- cubic TiCrIrAl (F-43m): r2SCAN + spin-orbit coupling net spin magnetization 0.41 T
- triclinic Fe4Ni5Rh2 (P-1): r2SCAN + spin-orbit coupling net spin magnetization 1.53 T
- tetragonal CaMnCoSi2 (I-4m2): r2SCAN + spin-orbit coupling net spin magnetization 0.36 T
- ScCo4Zn8 (I4/mmm): r2SCAN + spin-orbit coupling net spin magnetization 0.38 T